Within bond-order (force field), CdZnTe₂ (P3m1) is found to have a unit-cell volume of 122.8 Å³, a number of formula units Z of 1 and a volume per atom of 30.70 Å³. CeRhAs (Pnma) was studied in rVV10, where its volume of the conventional unit cell equals 250.7 Å³ and its number of atoms in the cell equals 12. Within MACE-MPA-0 (machine-learned potential), CaAs2O6 (P-31m) is found to have a volume of the unit cell of 107.8 Å³ and a number of atoms in the cell of 9. Ba₂CdIn (Fm3̄m) was studied in r²SCAN, where its cell volume (16 atoms) equals 614.0 Å³ and its volume per atom equals 38.37 Å³. downeyite (selenium dioxide) was studied in r²SCAN, where its cell volume equals 364.1 Å³, its number of atoms in the cell equals 24 and its volume per atom equals 15.17 Å³. La₃Au₂Si₃ (Cmcm) was studied in r²SCAN, where its conventional cell volume (Z = 4) equals 774.4 Å³ and its volume per atom equals 24.20 Å³. Within r²SCAN, Li4InSbO6 (C2) is found to have a unit cell volume of 240.5 Å³ and a number of atoms in the cell of 24. Within revPBE+D3(BJ), Hg₂BiCl (R3m) is found to have a volume of the unit cell (hexagonal axes, 12 atoms) of 394.8 Å³ and a volume per atom of 32.90 Å³. Rh₇Pt (Fm3̄m) was studied in r²SCAN, where its unit cell volume (Z = 4) equals 445.2 Å³. rock-salt rubidium hydride (Fm3̄m) was studied in revPBE, where its unit cell volume equals 237.7 Å³ and its number of formula units Z equals 4. Within rigid-ion Morse (force field), cubic pyrochlore scandium pyrogermanate is found to have a unit cell volume of 915.9 Å³ and a number of formula units Z of 8. SrYbPbH₂ (I4mm) was studied in r²SCAN, where its unit-cell volume (Z = 2) equals 205.5 Å³. Within r2SCAN+rVV10, Zn₃NiTe₅ (P3m1) is found to have a unit-cell volume (9 atoms) of 236.0 Å³. potassium vanadium trifluoride (KVF₃) (P6₃/mmc) was studied in r²SCAN, where its unit cell volume (10 atoms) equals 150.5 Å³. manganese antimonide (MnSb) (P6₃/mmc) was studied in PET-OMat-S (machine-learned potential), where its unit cell volume equals 80.55 Å³ and its number of formula units Z equals 2. SnSiGe2 (Cm) was studied in GFN1-xTB (tight binding), where its cell volume equals 403.8 Å³ and its number of atoms in the cell equals 16. AgGa₅Se₈ (Amm2) was studied in r2SCAN+rVV10, where its volume of the unit cell (28 atoms) equals 679.3 Å³. Within r²SCAN, HfCoAs (Pnma) is found to have a cell volume (Z = 4) of 175.7 Å³. Within LDA, TlAlNP (R3m) is found to have a volume of the conventional unit cell (hexagonal axes) of 201.3 Å³ and a number of atoms in the cell of 12. Within GGA-PBE, Tb₂PdTl (Fm3̄m) is found to have a volume of the conventional unit cell of 398.4 Å³, a number of formula units Z of 4 and a volume per atom of 24.90 Å³. YAg₂Al₃ (P6/mmm) was studied in r²SCAN, where its unit cell volume (Z = 1) equals 111.8 Å³. LiOCN (R3m) was studied in r²SCAN, where its unit-cell volume (hexagonal axes) equals 129.1 Å³ and its number of formula units Z equals 3. zirconium dialuminide (ZrAl₂) (P6/mmm) was studied in HSE12s, where its volume of the conventional unit cell (Z = 1) equals 53.60 Å³. Within MS2, ordered AgAlSe₁.₅S₀.₅ (C2) (remark: doubtful: this method may have relaxed the cell to another structure than the given one) is found to have a cell volume (16 atoms) of 371.1 Å³. Within MACE-MPA-0+D3(BJ) (machine-learned potential), WCr₂Si₆ (C222) is found to have a unit-cell volume of 219.6 Å³ and a number of formula units Z of 2. cesium hydrosulfide (CsHS) (P2₁/m) was studied in r2SCAN+D4, where its volume of the conventional unit cell equals 183.2 Å³, its number of atoms in the cell equals 6 and its volume per atom equals 30.54 Å³. Within SevenNet-0 (machine-learned potential), Fe₃Ni₂ (P4/mmm) is found to have a volume of the conventional unit cell of 114.1 Å³, a number of atoms in the cell of 10 and a volume per atom of 11.41 Å³. Sc3As2 (R-3m) was studied in PET-OMat-S (machine-learned potential), where its volume of the unit cell (hexagonal axes, Z = 3) equals 343.9 Å³ and its volume per atom equals 22.93 Å³. NbTeS₄ (P2₁/c) was studied in vdW-DF3-opt2, where its volume of the conventional unit cell equals 597.1 Å³, its number of formula units Z equals 4 and its volume per atom equals 24.88 Å³. NaSc(SO4)2 (C2/m) was studied in r²SCAN, where its volume of the conventional unit cell equals 314.2 Å³ and its number of formula units Z equals 2. Within HSE06, KO₃At (R3c) is found to have a volume of the unit cell (hexagonal axes, 30 atoms) of 511.3 Å³ and a volume per atom of 17.04 Å³. Within r²SCAN, CsSn₁₅Te₁₅I (P1) is found to have a unit-cell volume of 1108 Å³ and a number of atoms in the cell of 32.